First-principles data

Formula; Symmetry; Functional; Result
Na2B2S5; Cmcm; PBE; cell volume (Z = 4) 947.9 Å³
intermetallic NbPt; P4/mmm; r2SCAN; "cell volume (2 atoms) 32.30 Å³; volume per atom 16.15 Å³"